First-principles data

Formula, Space group, System, Method, Remark, Result, measured
Au2(SeO3)2(SeO4), Cmc21, "S on O's site, site 8b at 0.08 0.04 0.18", r2SCAN+rVV10 with HSE06 band edges, -, unpaired-spin count for q = +1 1; unpaired-spin count for q = 0 0.00, -
BaSiSe3, P21/c, -, r2SCAN+rVV10, -, "m_e* (DOS) 5.7 m_e; electron effective density of states (Nc) at 300 K 3.4e+20 cm⁻³; energy separation to the next conduction band 0.00 eV; effective hole mass 2.2 m_e; m*_DOS,h 2.1 m_e; effective density of states at the valence band edge at 300 K 7.5e+19 cm⁻³", -
Cs2YP2S7, C2, -, r2SCAN+rVV10, -, yttrium electric field gradient (V_zz) -5.58 ×10²¹ V/m²; yttrium electric field gradient (EFG) asymmetry parameter 0.35, -
SrBe(CO3)2, C2, -, r²SCAN, -, bulk modulus of elasticity 45 GPa; modulus of rigidity (G) 24 GPa; Young's modulus 62 GPa, -
CoPt, I41/amd, -, GGA-PBEsol, -, electronic DOS in a window of about ±0.2 eV centered on the Fermi energy 1.120 states/eV per atom; ⟨v_F⟩ 3.256 10⁵ m/s; spin polarization near the Fermi level -59.57 %; Hill shear modulus 101.5 GPa; aggregate Young's modulus Y (VRH) 268.5 GPa; C11 315.3 GPa, "CoPt (phase not stated): Young's modulus = 196.13 GPa (tempered after quenching, partly ordered)"
Cu6BiSbSe8, Amm2, "(001) biaxial strain, ε = +3.6%", PBEsol+DMFT, "doubtful: differences from other cells or methods may come from unequal k-meshes, smearings or other settings", largest long-lived d-shell local moment in the paramagnetic state 0.014 μB; max. instantaneous d moment 0.348 μB; quasiparticle mass renormalization 1.001, -
CsCu2F6, I41/amd, -, r2SCAN+rVV10, -, magnetization M 0.00 μB/atom, -
SrMn2Sb2, P-3m1, +1% biaxial strain in the (0001) plane, HISS, not the ground state; doubtful: it relaxed to a cell whose proportions differ from the given one's by over 8%, maximum site-projected spin moment 4.757 μB; energy relative to the unstrained structure 1.903 meV/atom; mean in-plane stress σ_∥ (positive = tensile) 0.990 GPa, -
B20 MnSi, P213, +0.5% biaxial strain in the (110) plane, r²SCAN, -, magnetization M 0.99 μB/atom, unstrained MnSi (P213): saturation moment per atom = 0.2 μB (below Curie temperature)
Sc2ZnSe, Cmcm, -, r²SCAN, -, calculated VBM–CBM gap 0.00 eV, -
YAgSn2Se4, P2/m, -, r2SCAN+rVV10, -, C11 87.6 GPa; C12 38.4 GPa; C13 53.9 GPa; C22 97.2 GPa; C23 48.6 GPa; C33 96.0 GPa, -
BaPd(PO4)2, C2/m, -, r2SCAN + spin-orbit coupling, "The undoped crystal's own electrons and holes change the coefficient by 10 μV/K or more up to 10¹⁸ per cm³ at 900 K, and the second set's often at heavier doping and lower temperature too. Those values hang on the gap, and on giving electrons and holes the same relaxation time. r2SCAN usually makes a gap too narrow. HSE06 gives these bands a gap of 2.62 eV", undoped electrical conductivity over relaxation time at 600 K 5.1e-05 ×10¹⁸ per Ω m s; undoped electrical conductivity over relaxation time at 900 K 0.0050 ×10¹⁸ per Ω m s, -
Cu2ZnSnTe2Se2, C2, n-type carriers, r2SCAN + spin-orbit coupling, "The undoped crystal's own electrons and holes change the coefficient by 10 μV/K or more up to 10¹⁹ per cm³ at 300 K, up to 10¹⁹ at 600 K and up to 10²⁰ at 900 K, and the second set's often at heavier doping and lower temperature too. Those values hang on the gap, and on giving electrons and holes the same relaxation time. r2SCAN usually makes a gap too narrow. HSE06 gives these bands a gap of 0.50 eV", thermopower at 300 K for a doping level of 1e+18 cm⁻³ -118 μV K⁻¹; thermopower at 300 K for a doping level of 1e+19 cm⁻³ -162 μV K⁻¹; thermopower at 300 K for a doping level of 1e+20 cm⁻³ -63 μV K⁻¹; thermopower at 300 K for a doping level of 1e+21 cm⁻³ -20 μV K⁻¹, -
SrPt5, P6/mmm, -, r²SCAN, -, C11 249 GPa; C12 115 GPa; C13 129 GPa; C33 367 GPa; C44 72.9 GPa, -
30.2In2O3-24.8Ga2O3-45SnO2 glass (mol%), -, -, r2SCAN with HSE06's shift, a learned potential made the glass, RI at 633 nm 2.057, -
Fe2NiPt, P4/mmm, -, r²SCAN, -, formation energy from the elements -0.19 eV atom⁻¹, -
Sc3Co2Si4, C2/m, -, r²SCAN, -, avg. Im ε_inter for λ from 800 to 2500 nm 31, -
Rb2PtCl6(111) on a Ge(111) substrate, -, -, r2SCAN+rVV10, -, work of interfacial separation 0.617 J m-2; closest atomic contact across the interface 2.25 Å; interfacial dipole shift 0.213 eV, -
Pd7Cu4Sn, P-3m1, -, r²SCAN, -, avg. Im ε_inter for λ from 800 to 2500 nm 33, -
Sc3MoO6, R-3, "(11-23)-oriented surface, a half-occupied layer of O termination above a half-occupied layer of Mo, a half-occupied layer of O and O", r2SCAN+U, -, calculated surface gap 2.15 eV, -
Cu5AgAu4, P4/mmm, -, r²SCAN, -, CIELAB lightness L* 84; CIE 1976 a* coordinate 2; colour coordinate b* 11; chroma (C*_ab) 11, -
Sc2ZrP, Cmcm, -, r²SCAN, -, C44 47.9 GPa; C55 85.0 GPa; C66 71.3 GPa, -
LaRh2GaSi, I4mm, -, r²SCAN, -, lanthanum electric field gradient (V_zz) -12.1 ×10²¹ V/m²; lanthanum electric field gradient (EFG) asymmetry parameter 0.00; unsigned quadrupole coupling constant (QCC) of La 60.1 MHz; maximum lanthanum nuclear quadrupole resonance (NQR) frequency 12.9 MHz; rhodium electric field gradient (V_zz) 0.50 ×10²¹ V/m²; rhodium electric field gradient (EFG) asymmetry parameter 0.05, -
Li5CrBr4Cl4, Cmmm, -, r2SCAN + spin-orbit coupling, -, m_L(Cr) with spins along the c direction -0.004 μB; m_L(Br) with spins along the c direction 0.001 μB, -